| compound | symmetry | functional | result |
|---|---|---|---|
| ReGaSi | P4/nmm | DFT-PBEsol | unit cell volume (6 atoms) 81.77 Å³; volume per atom 13.63 Å³ |
| AgAuCuSbSe<sub>4</sub> | P222 | PBEsol+D3(BJ) | unit cell volume (8 atoms) 164.8 Å³ |
| Sc<sub>3</sub>InY<sub>2</sub>N<sub>6</sub> | Pmmm | N12 | unit cell volume 148.4 Å³; number of formula units Z 1 |
| HgInPTe | R3m | r2SCAN+SOC | unit cell volume (hexagonal axes, 12 atoms) 359.3 Å³ |
| BaZnAsF | P4/nmm | PET-MAD-S 1.6 (machine-learned potential) | unit cell volume 171.8 Å³; number of formula units Z 2 |
| AuIn | P4/mmm | PET-OMAD-S (machine-learned potential) | unit cell volume 39.89 Å³; number of formula units Z 1 |
| HfTi | Cmmm | MS2 | unit cell volume 76.79 Å³; number of formula units Z 2 |
| Ga8As7N | F-43m | DFT-r2SCAN | unit cell volume 1352 Å³; number of atoms in the cell 64; volume per atom 21.12 Å³ |